SrCu2GeS4 in P3221
functional: r2SCAN with spin–orbit coupling
r2SCAN gap with the coupling: 1.51 eV
expt.: SrCu2GeS4 (trigonal): band gap = 2.8 eV

K3Al2H9 in #194
functional: r2SCAN with spin–orbit coupling
r2SCAN gap with the coupling: 3.59 eV

NaLiZn2Br6 in C2/c
functional: r2SCAN with spin–orbit coupling
r2SCAN gap with the coupling: 3.71 eV

Li2Mg2US6 in #12
functional: r2SCAN with spin–orbit coupling
r2SCAN gap with the coupling: 0.87 eV

CaAgBi in #186
functional: r2SCAN with spin–orbit coupling
r2SCAN gap with the coupling: 0.00 eV

Ac2Zr2O7 in #227
functional: r2SCAN with spin–orbit coupling
r2SCAN gap with the coupling: 4.63 eV

orthorhombic Sr2Ge in Pnma
functional: r2SCAN with spin–orbit coupling
r2SCAN gap with the coupling: 0.67 eV

C16H16N2O5S in P21
functional: r2SCAN with spin–orbit coupling
r2SCAN gap with the coupling: 3.13 eV